DFT results

| formula | space group | theory | result |
|---|---|---|---|
| BiHfZrO6 | Cmm2, orthorhombic | r²SCAN | unit cell volume (Z = 4) 487.1 Å³; volume per atom 13.53 Å³ |
| VMoRu | P4/nmm, tetragonal | MACE-MPA-0 (machine-learned potential) | unit cell volume (Z = 2) 87.20 Å³ |
| SrCa7Mn8O23 | Pm, monoclinic | r²SCAN+U | unit cell volume (39 atoms) 425.1 Å³ |
| AuCu3-type YPt3 | - | HSE06+D3 | unit cell volume 64.96 Å³; number of formula units Z 1 |
| CoCu3Al4 | P4/mmm | r²SCAN | unit cell volume (8 atoms) 100.2 Å³ |
| Co2Ni2Be3P | P-4m2, tetragonal | r²SCAN | unit cell volume (Z = 1) 72.72 Å³; volume per atom 9.090 Å³ |
| GeSi7 | I-42m | r²SCAN | unit cell volume 326.4 Å³; number of atoms in the cell 16 |
| Cu2ZnSnS4 | Pm | r²SCAN | unit cell volume 159.2 Å³; number of atoms in the cell 8 |
| HfV2O6 | C2/m, monoclinic | HSE | unit cell volume (18 atoms) 245.5 Å³ |
| Pb4Hf2TiSnO12 | I4mm, tetragonal | LAK | unit cell volume (Z = 2) 559.5 Å³; volume per atom 13.99 Å³ |
| Co2Pd2Ni3 | Cm, monoclinic | MACE-MPA-0 (machine-learned potential) | unit cell volume 173.3 Å³; number of formula units Z 2 |
| Sc2Sn3N4 | Pmm2, orthorhombic | r²SCAN+rVV10 | unit cell volume (72 atoms) 1572 Å³; volume per atom 21.83 Å³ |
| V2ZnSn2 | Amm2, orthorhombic | r²SCAN | unit cell volume 194.0 Å³; number of atoms in the cell 10 |
| InBiS2 | P-6m2, hexagonal | rVV10 | unit cell volume 120.4 Å³; number of formula units Z 1; volume per atom 30.10 Å³ |
| alpha-thallium metal | - | GGA-PBEsol | unit cell volume 56.38 Å³; number of atoms in the cell 2 |
| SrMn2F6 | C2/m, monoclinic | r²SCAN+U | unit cell volume (18 atoms) 284.8 Å³ |